{"compound": "LaScMg4", "space_group": "F-43m", "method": "DFT-r2SCAN", "energy above the hull (EAH) [meV per atom]": 57, "E_coh [eV per atom]": 2.52, "DOS at EF [per eV per atom]": 0.99, "bare linear specific-heat coefficient γb [mJ/(mol K²)]": 13.92, "mass per unit volume [g/cm3]": 3.01}
{"compound": "Ti5AuGa4", "space_group": "P4/mmm", "method": "DFT-r2SCAN", "energy above the hull (EAH) [meV per atom]": 12, "E_coh [eV per atom]": 4.33, "DOS at EF [per eV per atom]": 0.61, "bare linear specific-heat coefficient γb [mJ/(mol K²)]": 14.3, "mass per unit volume [g/cm3]": 7.56, "energy of formation including the spin-orbit interaction [eV per atom]": -0.516}
{"compound": "EuAuGe", "space_group": "Imm2", "method": "DFT-r2SCAN", "energy above the hull (EAH) [meV per atom]": 0.0, "E_coh [eV per atom]": 3.97, "DOS at EF [per eV per atom]": 0.45, "bare linear specific-heat coefficient γb [mJ/(mol K²)]": 3.21, "mass per unit volume [g/cm3]": 10.49, "energy of formation including the spin-orbit interaction [eV per atom]": -0.830}
{"compound": "CaY3As4", "space_group": "P2/c", "method": "r2SCAN+rVV10", "energy above the hull (EAH) [meV per atom]": 60, "E_coh [eV per atom]": 5.07, "DOS at EF [per eV per atom]": 0.35, "bare linear specific-heat coefficient γb [mJ/(mol K²)]": 6.72, "mass per unit volume [g/cm3]": 5.06}
{"compound": "CrRu4Ga3", "space_group": "I4/mmm", "method": "DFT-r2SCAN", "energy above the hull (EAH) [meV per atom]": 2, "E_coh [eV per atom]": 4.92, "DOS at EF [per eV per atom]": 0.82, "bare linear specific-heat coefficient γb [mJ/(mol K²)]": 15.36, "mass per unit volume [g/cm3]": 10.27}
{"compound": "CoRh14Pt", "space_group": "Amm2", "method": "DFT-r2SCAN", "energy above the hull (EAH) [meV per atom]": 37, "E_coh [eV per atom]": 5.39, "DOS at EF [per eV per atom]": 1.32, "bare linear specific-heat coefficient γb [mJ/(mol K²)]": 49.8, "mass per unit volume [g/cm3]": 12.82, "energy of formation including the spin-orbit interaction [eV per atom]": 0.019}
{"compound": "Hf2MnGa3", "space_group": "P6_3/mmc", "method": "DFT-r2SCAN", "energy above the hull (EAH) [meV per atom]": 20, "E_coh [eV per atom]": 4.55, "DOS at EF [per eV per atom]": 0.45, "bare linear specific-heat coefficient γb [mJ/(mol K²)]": 6.36, "mass per unit volume [g/cm3]": 10.43, "energy of formation including the spin-orbit interaction [eV per atom]": -0.468}
{"compound": "CrNi2Ir", "space_group": "I-4m2", "method": "DFT-r2SCAN", "energy above the hull (EAH) [meV per atom]": 42, "E_coh [eV per atom]": 5.06, "DOS at EF [per eV per atom]": 0.79, "bare linear specific-heat coefficient γb [mJ/(mol K²)]": 7.40, "mass per unit volume [g/cm3]": 12.57, "energy of formation including the spin-orbit interaction [eV per atom]": -0.086}
{"compound": "Ba2PdBi2", "space_group": "C2/m", "method": "r2SCAN+rVV10", "energy above the hull (EAH) [meV per atom]": 57, "E_coh [eV per atom]": 3.71, "DOS at EF [per eV per atom]": 0.47, "bare linear specific-heat coefficient γb [mJ/(mol K²)]": 5.50, "mass per unit volume [g/cm3]": 7.93, "energy of formation including the spin-orbit interaction [eV per atom]": -0.898}
{"compound": "Mg3Cu4", "space_group": "I4/mmm", "method": "DFT-r2SCAN", "energy above the hull (EAH) [meV per atom]": 89, "E_coh [eV per atom]": 2.99, "DOS at EF [per eV per atom]": 0.31, "bare linear specific-heat coefficient γb [mJ/(mol K²)]": 5.18, "mass per unit volume [g/cm3]": 5.15}
{"compound": "Y5Fe2B6", "space_group": "R-3m", "method": "DFT-r2SCAN", "energy above the hull (EAH) [meV per atom]": 2, "E_coh [eV per atom]": 5.60, "DOS at EF [per eV per atom]": 0.38, "bare linear specific-heat coefficient γb [mJ/(mol K²)]": 11.4, "mass per unit volume [g/cm3]": 5.11}
{"compound": "SrCaSn2P2", "space_group": "P4mm", "method": "r2SCAN+rVV10", "energy above the hull (EAH) [meV per atom]": 13, "E_coh [eV per atom]": 3.90, "DOS at EF [per eV per atom]": 0.25, "bare linear specific-heat coefficient γb [mJ/(mol K²)]": 3.54, "mass per unit volume [g/cm3]": 4.41, "energy of formation including the spin-orbit interaction [eV per atom]": -0.869}
{"compound": "RbNiUS3", "space_group": "Cmcm", "method": "DFT-r2SCAN", "energy above the hull (EAH) [meV per atom]": 0.0, "E_coh [eV per atom]": 4.77, "DOS at EF [per eV per atom]": 0.26, "bare linear specific-heat coefficient γb [mJ/(mol K²)]": 3.72, "mass per unit volume [g/cm3]": 5.44, "energy of formation including the spin-orbit interaction [eV per atom]": -1.490}
{"compound": "SrScSn", "space_group": "Pnma", "method": "DFT-r2SCAN", "energy above the hull (EAH) [meV per atom]": 69, "E_coh [eV per atom]": 3.67, "DOS at EF [per eV per atom]": 0.53, "bare linear specific-heat coefficient γb [mJ/(mol K²)]": 3.75, "mass per unit volume [g/cm3]": 4.49, "energy of formation including the spin-orbit interaction [eV per atom]": -0.645}
{"compound": "Au4InSn2Sb", "space_group": "I4/mmm", "method": "DFT-r2SCAN", "energy above the hull (EAH) [meV per atom]": 45, "E_coh [eV per atom]": 3.25, "DOS at EF [per eV per atom]": 0.39, "bare linear specific-heat coefficient γb [mJ/(mol K²)]": 7.36, "mass per unit volume [g/cm3]": 11.38, "energy of formation including the spin-orbit interaction [eV per atom]": -0.103}
{"compound": "Ca2LaAg4", "space_group": "Immm", "method": "DFT-r2SCAN", "energy above the hull (EAH) [meV per atom]": 26, "E_coh [eV per atom]": 3.08, "DOS at EF [per eV per atom]": 0.59, "bare linear specific-heat coefficient γb [mJ/(mol K²)]": 9.73, "mass per unit volume [g/cm3]": 5.91}
{"compound": "TiNb4V", "space_group": "P-1", "method": "DFT-r2SCAN", "energy above the hull (EAH) [meV per atom]": 69, "E_coh [eV per atom]": 5.79, "DOS at EF [per eV per atom]": 1.32, "bare linear specific-heat coefficient γb [mJ/(mol K²)]": 18.66, "mass per unit volume [g/cm3]": 7.53}
{"compound": "VNi4Pt3", "space_group": "I4/mmm", "method": "DFT-r2SCAN", "energy above the hull (EAH) [meV per atom]": 72, "E_coh [eV per atom]": 5.26, "DOS at EF [per eV per atom]": 0.78, "bare linear specific-heat coefficient γb [mJ/(mol K²)]": 14.72, "mass per unit volume [g/cm3]": 14.31, "energy of formation including the spin-orbit interaction [eV per atom]": -0.219}
{"compound": "NpCu5Al7", "space_group": "Imm2", "method": "DFT-r2SCAN", "energy above the hull (EAH) [meV per atom]": 0.0, "E_coh [eV per atom]": 4.10, "DOS at EF [per eV per atom]": 0.24, "bare linear specific-heat coefficient γb [mJ/(mol K²)]": 7.3, "mass per unit volume [g/cm3]": 6.46, "energy of formation including the spin-orbit interaction [eV per atom]": -0.325}
{"compound": "CaPdAs", "space_group": "P6_3/mmc", "method": "DFT-r2SCAN", "energy above the hull (EAH) [meV per atom]": 10, "E_coh [eV per atom]": 4.07, "DOS at EF [per eV per atom]": 0.77, "bare linear specific-heat coefficient γb [mJ/(mol K²)]": 5.43, "mass per unit volume [g/cm3]": 5.73}
{"compound": "Ti3WCo2", "space_group": "P4/mmm", "method": "DFT-r2SCAN", "energy above the hull (EAH) [meV per atom]": 63, "E_coh [eV per atom]": 5.47, "DOS at EF [per eV per atom]": 0.71, "bare linear specific-heat coefficient γb [mJ/(mol K²)]": 10.08, "mass per unit volume [g/cm3]": 8.65, "energy of formation including the spin-orbit interaction [eV per atom]": -0.223}
{"compound": "ErCoGa5", "space_group": "P4/mmm", "method": "DFT-r2SCAN", "energy above the hull (EAH) [meV per atom]": 0.0, "DOS at EF [per eV per atom]": 0.25, "bare linear specific-heat coefficient γb [mJ/(mol K²)]": 4.13, "mass per unit volume [g/cm3]": 8.19}
{"compound": "Sr4Pd2Au", "space_group": "Cm", "method": "DFT-r2SCAN", "energy above the hull (EAH) [meV per atom]": 20, "E_coh [eV per atom]": 3.29, "DOS at EF [per eV per atom]": 0.38, "bare linear specific-heat coefficient γb [mJ/(mol K²)]": 6.30, "mass per unit volume [g/cm3]": 5.66, "energy of formation including the spin-orbit interaction [eV per atom]": -0.597}
{"compound": "HoCo2Ge2", "space_group": "I4/mmm", "method": "DFT-r2SCAN", "energy above the hull (EAH) [meV per atom]": 0.0, "DOS at EF [per eV per atom]": 0.48, "bare linear specific-heat coefficient γb [mJ/(mol K²)]": 5.65, "mass per unit volume [g/cm3]": 9.13, "total magnetic moment without the 4f contribution [μB per formula unit]": 0.00}